1. rhombohedral IrAc<sub>2</sub>Br (#166): r²SCAN+rVV10 mean atomic volume 32.9 Å³ per atom
2. 9R perovskite barium metasilicate, at 300 K: r²SCAN κ<sub>L</sub> along a in a single 100 nm grain 2.7 W m⁻¹ K⁻¹, b-axis lattice thermal conductivity of a single 100 nm grain 2.7 W m⁻¹ K⁻¹, κ<sub>L</sub> along c in a single 100 nm grain 4.2 W m⁻¹ K⁻¹
3. Mn3ZnGa2 (P4/mmm): r²SCAN electric field gradient V<sub>zz</sub> at Zn -2.56 ×10²¹ V/m², quadrupole asymmetry parameter for zinc 0.00, modulus of the zinc nuclear quadrupole coupling e²Qq/h 7.57 MHz, frequency of the uppermost Zn NQR line 2.27 MHz, electric field gradient V<sub>zz</sub> at Ga -2.93 ×10²¹ V/m², quadrupole asymmetry parameter for gallium 0.00
4. melt-quenched amorphous Sb–S (22 at.% Sb and 78 at.% S): r²SCAN+rVV10 (remark: a learned potential made the glass) static relative permittivity 14.1
5. B1 rubidium bromide, n-type conduction: HSE06 + SOC Seebeck coefficient at 600 K and a carrier concentration of 1e+18 cm⁻³ -458 μV K⁻¹, Seebeck coefficient at 600 K and a carrier concentration of 1e+19 cm⁻³ -263 μV K⁻¹, Seebeck coefficient at 600 K and a carrier concentration of 1e+20 cm⁻³ -100 μV K⁻¹
6. monoclinic Sn<sub>2</sub>Pb<sub>3</sub>S<sub>2</sub>Te<sub>3</sub>(0 1 0) surface (#8), 4.4 Å film: HISS+SOC calculated E<sub>g</sub> 1.57 eV
7. monoclinic VSn<sub>2</sub>F<sub>8</sub> (#12): r²SCAN+U+rVV10 electron effective mass m<sub>e</sub>* at 15° to [10−1] 30 m_0, electron effective mass m<sub>e</sub>* along the b direction 46 m_0, electron effective mass m<sub>e</sub>* at 31° to [101] 48 m_0
8. Nb2WSi2 (P4/mbm), (100) surface, 13.1 Å film: MS-PBEl (remark: doubtful: it includes the strain energy of another functional's geometry) specific surface energy 2.45 J/m^2
9. tetragonal Zn<sub>8</sub>Pd<sub>4</sub>Sr (#139): r²SCAN width of the hyperbolic frequency range 0.00 eV, mean interband ε″ (800–2500 nm) 32
10. tetragonal Pd<sub>3</sub>Sr<sub>2</sub>GeSb<sub>4</sub> (#115): r²SCAN ratio of absorption cross-section to particle volume for a small sphere suspended in water at wavelengths of 400 to 700 nm 18 μm²/μm³, ratio of absorption cross-section to particle volume for a small sphere suspended in water at wavelengths of 700 to 1350 nm 8.1 μm²/μm³
11. amorphous Al51Si44La5 oxynitride with 15% N: a learned potential mass per unit volume 2.959 g/cm3, atomic number density 79.641 atoms/nm³, average coordination number of the cations 4.323
12. orthorhombic TaMo<sub>2</sub>TiSi<sub>4</sub> (#25), +2.4% biaxial strain in the (100) plane, other dimensions held: PBEsol (remark: doubtful) density of states within about 0.2 eV of the Fermi energy 0.471 states/eV per atom, total energy per atom referenced to zero strain 21.76 meV atom⁻¹
13. monoclinic TiGeTe<sub>6</sub> (#12), O<sub>Te</sub> center, site 4i at 0.37 0 0.54, in the growth that favours it most: r²SCAN+rVV10 with HSE06 band edges defect formation energy at the valence band maximum (q = 0) 2.29 eV, defect formation energy at the valence band maximum (q = -2) 3.50 eV
14. orthorhombic PtAgAsS<sub>2</sub>(0 0 1) surface (#36), outermost layer S, subsurface S and AgPt, from the bulk band edges: r²SCAN surface ionization potential (IP) 5.80 eV
15. trigonal Tl<sub>6</sub>Ge<sub>2</sub>O<sub>7</sub> (#147): r²SCAN theoretical density 7.04 g/cm3
16. Sr4BiPO (I4mm): r²SCAN+rVV10 ΔE<sub>f</sub> -1.77 eV atom⁻¹
17. Li8MnO6 (R-3): r²SCAN+U magnetization M 0.20 Bohr magnetons per atom
18. rhombohedral BiRbS<sub>2</sub> (#166), at 300 K: r²SCAN+rVV10 κ<sub>ph</sub> 1.7 W m⁻¹ K⁻¹, κ<sub>L</sub> (isotopically pure) 1.7 W m⁻¹ K⁻¹, lattice thermal conductivity at a grain size of 100 nm 1.3 W m⁻¹ K⁻¹, phonon thermal diffusivity 1.2 mm²/s, volumetric heat capacity at constant volume 1.40 MJ/(m³ K), heat-capacity-weighted mean anharmonic linewidth relative to frequency (%) 7.6
19. orthorhombic cesium metavanadate (#57): r²SCAN ε(0) 7.3
20. monoclinic Ru<sub>2</sub>Gd<sub>5</sub>O<sub>12</sub> (#12): r²SCAN magnetization M 0.00 Bohr magnetons per atom
21. hexagonal Sn<sub>4</sub>Ir<sub>7</sub>B<sub>3</sub> (#176): r²SCAN unscreened Drude plasma frequency ħω_p 2.45 eV, smallest principal value of unscreened ħω_p 2.19 eV, lowest plasmon frequency 22.12 eV, solar absorptance α<sub>s</sub> (opaque) 48 %, visible transmittance T<sub>vis</sub> at a film thickness of 10 nm 29 %, width of the hyperbolic frequency range 0.00 eV
22. angelellite (Fe<sub>4</sub>O<sub>11</sub>As<sub>2</sub>): r²SCAN+U isochoric specific heat capacity (298 K) 0.566 J/g·K
23. chalcopyrite zinc tin nitride, +1% biaxial strain in the (001) plane, other dimensions held: r²SCAN total energy per atom referenced to zero strain 2.637 meV atom⁻¹, average in-plane normal stress (+ tensile, − compressive) 3.068 GPa
24. Zn2Sn3O8 (C2/m): r²SCAN mean clamped-ion dielectric constant 3.937, static refractive index n(0) averaged over directions 1.984